Simulation summary

orthorhombic As₂Cs₃Y (space group Ibam) by r2SCAN+rVV10 -> net moment 0.00 μB per atom